DFT results

CsAgPuCl5 (C2/c, #15) by r2SCAN+U => formation enthalpy -1.95 eV/atom
Pt5Au (P-62m, #189) by DFT (PBEsol) => formation enthalpy 0.10 eV/atom
In4PAsBi2 (P-42m, #111) by DFT (PBEsol) => formation enthalpy -0.01 eV/atom
Ti2FePd (P4/mmm) by DFT (r2SCAN) => formation enthalpy -0.39 eV/atom
Ti4Fe3Ir (P4/mmm) by BEEF-vdW (remark: doubtful: it includes the strain energy of another functional's geometry) => formation enthalpy -0.50 eV/atom
Mn2Rh9Zn (P4/mmm) by DFT (r2SCAN) => formation enthalpy -0.19 eV/atom
ZnVF5 (P21/c, #14) by r2SCAN+U => formation enthalpy -2.90 eV/atom
Zr5Pb3Si (P63/mcm, #193) by DFT (r2SCAN) => formation enthalpy -0.57 eV/atom
Ti4NbZn (C2/m, #12) by DFT (r2SCAN) => formation enthalpy -0.04 eV/atom
HgAlTeBr (P3m1) by MACE-MPA-0 (machine-learned potential) (remark: doubtful: it relaxed to a cell whose proportions differ from the given one's by over 8%) => formation enthalpy -0.62 eV/atom
Zn8S5Se2Te (P3m1) by LAK (remark: doubtful: it includes the strain energy of another functional's geometry) => formation enthalpy -0.95 eV/atom
Ba3U2O7 (C2, #5) by r2SCAN+U => formation enthalpy -3.31 eV/atom
Ni4AuIn (C2/m, #12) by vdW-DF-C09 => formation enthalpy 0.05 eV/atom
Gd9ZnGa2 (Cmmm, #65) by DFT (PBEsol) => formation enthalpy -0.24 eV/atom
HfMnRuPt (F-43m, #216) by DFT (r2SCAN) => formation enthalpy -0.73 eV/atom
YSi (P21/m, #11) by DFT (r2SCAN) => formation enthalpy -0.90 eV/atom; vs experiment: YSi (Cmcm): formation enthalpy = -135 kJ/mol (298 K)
Cu2MgGeSe4 (I-42m, #121) by DFT-LDA (remark: doubtful: it includes the strain energy of another functional's geometry) => formation enthalpy -0.46 eV/atom
C16H12N2O2 (P21/c, #14) by r2SCAN+rVV10 => formation enthalpy -0.11 eV/atom
Bi4SnS7 (P21/m, #11) by r2SCAN+rVV10 => formation enthalpy -0.44 eV/atom
TaSbSe4 (C2/m, #12) by r2SCAN+rVV10 => formation enthalpy -0.59 eV/atom
YPdPtAl (P-3m1, #164) by DFT (r2SCAN) => formation enthalpy -1.12 eV/atom
PaTeI2 (Cm, #8) by r2SCAN+rVV10 => formation enthalpy -0.99 eV/atom
Li4Mo3O8 (C2, #5) by r2SCAN+U => formation enthalpy -2.08 eV/atom
K3BaCl5 (Pmm2, #25) by DFT (r2SCAN) => formation enthalpy -2.44 eV/atom
PbxFe1−xS (x = 0.75) (Fm-3m, #225), random mixed crystal by r2SCAN+rVV10 (remark: The cell didn't keep the structure that is given, since its atoms lie 0.40 Å (rms) from their sites and it was strained by 4%, so its values are those of a distorted form) => formation enthalpy -0.54 eV/atom
Fe2AlGe (Fm-3m, #225) by DFT (r2SCAN) => formation enthalpy 0.03 eV/atom
Zr3Rh2PdAl3 (P-62m) by DFT (r2SCAN) => formation enthalpy -0.89 eV/atom
Pt4SnSi3S4 (P1, #1) by DFT (PBEsol) => formation enthalpy -0.75 eV/atom
Ge5S2Se4Te4 (P3m1) by HSE06+D3(BJ) (remark: doubtful: it includes the strain energy of another functional's geometry) => formation enthalpy -0.06 eV/atom
NaLi3(NO3)4 (R32, #155) by DFT (r2SCAN) => formation enthalpy -1.01 eV/atom
Ta2NbPt3 (Pmma) by DFT (r2SCAN) => formation enthalpy -0.70 eV/atom
Pb2MgSnS5 (Cmc21, #36) by r2SCAN+rVV10 => formation enthalpy -0.81 eV/atom